Calculated properties

r2SCAN+rVV10 run on CaIn₂Te₄ (space group I422) finished: in-plane electron effective mass m*ab = 0.25 m_e, electron effective mass along c = 0.23 m_e
r2SCAN+rVV10 run on CdSe (cadmium selenide) (space group R3m) finished: in-plane electron effective mass m*ab = 0.11 m_e, electron effective mass along c = 0.10 m_e; vs lab value: CdSe (P63mc): electron mass 0.13 m_e (in the basal plane, polaron mass, B parallel to c, cyclotron resonance); CdSe (wurtzite, P63mc): electron mass 0.13 m_e (along c)
DFT-r2SCAN run on Li₄GeO₄ (lithium orthogermanate) (space group Cmcm) finished: electron effective mass along [100] = 0.55 m_e, effective mass of electrons along the crystallographic b axis = 0.60 m_e, electron effective mass along c = 0.63 m_e
r2SCAN+rVV10 run on Rb4Ru2OCl10 (space group I4/mmm) finished: in-plane electron effective mass m*ab = 37 m_e, electron effective mass along c = 20 m_e
r2SCAN+rVV10 run on Br₂PdSe₆ (space group P-1) finished: effective electron mass at 19° to the [1−10] direction = 0.36 m_e, effective electron mass at 8° to the [01−1] direction = 3.3 m_e, effective electron mass at 29° to the [110] direction = 12 m_e
r2SCAN+rVV10 run on K5CuTeS2 (space group P4/mmm) finished: in-plane electron effective mass m*ab = 0.45 m_e, electron effective mass along c = 0.41 m_e
r2SCAN+rVV10 run on As₄Ba₃Si₂ (space group C2/c) finished: effective electron mass at 23° to the [10−1] direction = 0.23 m_e, effective mass of electrons along the crystallographic b axis = 0.29 m_e, effective electron mass at 20° to the [101] direction = 0.53 m_e
r2SCAN+rVV10 run on C₉H₁₆O₅S (space group P2₁) finished: effective electron mass at 5° to the a* axis = 1.5 m_e, effective mass of electrons along the crystallographic b axis = 1.6 m_e, conduction-band effective mass at 5° from the c axis = 3.8 m_e
r2SCAN+rVV10 run on FrSb₂ (space group C2/m) finished: effective mass of electrons along the crystallographic b axis = 0.12 m_e, effective mass of electrons along the ab-plane normal = 0.25 m_e, electron effective mass along [100] = 0.97 m_e
DFT-r2SCAN run on YNbO₄ (yttrium niobate) (space group P2/c) finished: effective electron mass at 16° to the [10−1] direction = 1.7 m_e, effective electron mass at 14° to the [101] direction = 2.7 m_e, effective mass of electrons along the crystallographic b axis = 3.3 m_e
DFT-r2SCAN run on LaNbO₆Ra₂ (space group C2/m) finished: effective mass of electrons along the crystallographic b axis = 0.61 m_e, conduction-band effective mass at 4° from the c axis = 0.63 m_e, effective electron mass at 4° to the a* axis = 1.6 m_e
DFT-r2SCAN run on AgZnPO₄ (silver zinc phosphate) (space group P2₁) finished: effective electron mass at 2° to the a* axis = 0.43 m_e, conduction-band effective mass at 2° from the c axis = 0.45 m_e, effective mass of electrons along the crystallographic b axis = 0.46 m_e
r2SCAN+rVV10 run on YAg2Cl5 (space group C2/c) finished: effective mass of electrons along the crystallographic b axis = 0.40 m_e, effective electron mass at 7° to the [101] direction = 0.41 m_e, effective electron mass at 9° to the [10−1] direction = 0.56 m_e
DFT-r2SCAN run on Ca₃O₆Pu (space group R-3) finished: in-plane electron effective mass m*ab = 41 m_e
r2SCAN+U+rVV10 run on BeCrSnF6 (space group P1) finished: effective electron mass at 16° to the [1−10] direction = 1.4 m_e, electron effective mass at 22° from the normal to the ab plane = 2.0 m_e, effective electron mass at 15° to the [110] direction = 5.4 m_e
DFT-r2SCAN run on Al₃B₄O₁₂Sn (space group R32) finished: in-plane electron effective mass m*ab = 6.4 m_e, electron effective mass along c = 2.3 m_e